crystal & measured & functional & Tr(κ$_L$)/3 at room temperature [W m⁻¹ K⁻¹] & isotopically pure lattice thermal conductivity κ$_{pure}$ at room temperature, averaged over x, y and z [W m⁻¹ K⁻¹] \\
\hline
clausthalite (PbSe) & thermal conductivity 1.7 W/(m K) (lattice part, approximate) & GGA-PBEsol & 1.895 & 1.905 \\